When C2H2O4 (ethanedioic acid) (No. 61) is calculated with r2SCAN+rVV10, the shear modulus G is 18.1 GPa, the elastic modulus (E) is 43.2 GPa, the Poisson's ratio is 0.19, the theoretical density is 2.08 g cm⁻³, the incompressibility K is 23.3 GPa and the universal anisotropic index is 1.6.

We ran DFT (r2SCAN) on CaPbZr2O6 (P1) and found that its shear modulus G is 69 GPa and its elastic modulus (E) is 179 GPa.

When Sr2GeAsN (P21/m) is calculated with DFT (r2SCAN), the shear modulus G is 27.2 GPa, the elastic modulus (E) is 69.2 GPa, the Poisson's ratio is 0.27, the theoretical density is 4.74 g cm⁻³, the incompressibility K is 50.8 GPa and the universal anisotropic index is 0.77.

When CoSn3 (I41/acd) is calculated with DFT (r2SCAN), the shear modulus G is 47.3 GPa, the elastic modulus (E) is 110 GPa and the theoretical density is 8.19 g cm⁻³. In the lab, CoSn3 (phase not stated) shows a Young's modulus of 98.5 GPa.

When ZnBa2B6O12 (No. 2) is calculated with DFT (r2SCAN), the shear modulus G is 22.4 GPa, the elastic modulus (E) is 57.8 GPa, the Poisson's ratio is 0.29, the theoretical density is 3.82 g cm⁻³, the incompressibility K is 32.2 GPa and the universal anisotropic index is 4.4.

We ran DFT (r2SCAN) on Al4V2Zr (No. 139) and found that its shear modulus G is 98.8 GPa, its elastic modulus (E) is 233 GPa, its Poisson's ratio is 0.18, its theoretical density is 4.46 g cm⁻³, its incompressibility K is 121 GPa and its universal anisotropic index is 0.24.

We ran DFT (r2SCAN) on Ir2Ba3O9 (No. 166) and found that its shear modulus G is 55 GPa and its elastic modulus (E) is 140 GPa.

When AgRu3Y4 (No. 123) is calculated with DFT (r2SCAN), the shear modulus G is 41.7 GPa, the elastic modulus (E) is 110 GPa, the Poisson's ratio is 0.31, the theoretical density is 7.71 g cm⁻³, the incompressibility K is 98.4 GPa and the universal anisotropic index is 0.34.

We ran DFT (r2SCAN) on Ti4Ru3Ir (Pmmm) and found that its shear modulus G is 112 GPa, its elastic modulus (E) is 291 GPa, its Poisson's ratio is 0.29, its theoretical density is 9.84 g cm⁻³, its incompressibility K is 234 GPa and its universal anisotropic index is 0.16.

We ran DFT (r2SCAN) on CaAl2O4 (calcium monoaluminate) (No. 11) and found that its shear modulus G is 101 GPa and its elastic modulus (E) is 252 GPa.

We ran DFT (r2SCAN) on TiSc5N4 (No. 12) and found that its shear modulus G is 107 GPa and its elastic modulus (E) is 259 GPa.

We ran r2SCAN+rVV10 on CuCsS4 (No. 19) and found that its shear modulus G is 12.1 GPa, its elastic modulus (E) is 30.4 GPa, its Poisson's ratio is 0.26, its theoretical density is 3.53 g cm⁻³, its incompressibility K is 19.0 GPa and its universal anisotropic index is 1.9.

We ran r2SCAN+rVV10 on Ti2CrSe6 (No. 12) and found that its shear modulus G is 16.3 GPa, its elastic modulus (E) is 42.5 GPa, its Poisson's ratio is 0.30, its theoretical density is 5.20 g cm⁻³, its incompressibility K is 30.6 GPa and its universal anisotropic index is 5.6.

We ran DFT (r2SCAN) on AlPt6Ta (No. 123) and found that its shear modulus G is 106 GPa, its elastic modulus (E) is 280 GPa, its Poisson's ratio is 0.32, its theoretical density is 18.8 g cm⁻³, its incompressibility K is 261 GPa and its universal anisotropic index is 0.26.

When MnZr3Hf3Sb2 (No. 189) is calculated with DFT (r2SCAN), the shear modulus G is 64.9 GPa, the elastic modulus (E) is 164 GPa, the Poisson's ratio is 0.26, the theoretical density is 9.55 g cm⁻³, the incompressibility K is 112 GPa and the universal anisotropic index is 0.41.

We ran DFT (r2SCAN) on SnSb3 (R-3m) and found that its shear modulus G is 18 GPa and its elastic modulus (E) is 46 GPa.

We ran r2SCAN+rVV10 on CoHoCsSe3 (No. 63) and found that its shear modulus G is 18.9 GPa, its elastic modulus (E) is 46.9 GPa, its Poisson's ratio is 0.24, its theoretical density is 5.69 g cm⁻³, its incompressibility K is 28.9 GPa and its universal anisotropic index is 0.96.

We ran r2SCAN+U on usovite-type Cr2CuCaBa2F14 and found that its shear modulus G is 30.2 GPa, its elastic modulus (E) is 77.8 GPa, its Poisson's ratio is 0.29, its theoretical density is 4.60 g cm⁻³, its incompressibility K is 60.8 GPa and its universal anisotropic index is 0.16.

When ScRhPtAu (Pmmm) is calculated with DFT (r2SCAN), the shear modulus G is 82.3 GPa, the elastic modulus (E) is 215 GPa, the Poisson's ratio is 0.31, the theoretical density is 14 g cm⁻³, the incompressibility K is 188 GPa and the universal anisotropic index is 0.33.

We ran DFT (r2SCAN) on Ti3Ta2C4 (C2/m) and found that its shear modulus G is 156 GPa and its elastic modulus (E) is 382 GPa.

We ran DFT (r2SCAN) on IrV3Hf2 (No. 166) and found that its shear modulus G is 86.1 GPa, its elastic modulus (E) is 226 GPa, its Poisson's ratio is 0.31, its theoretical density is 12 g cm⁻³, its incompressibility K is 197 GPa and its universal anisotropic index is 0.18.